Simulation summary

| crystal | theory | work of separation per unit area [J m⁻²] | shortest interatomic distance across the interface [Å] | interfacial dipole [eV] |
|---|---|---|---|---|
| orthorhombic LaRhO3(100)/cubic AlP(110) stack | r2SCAN+rVV10 | 2.50 | 1.78 | -0.758 |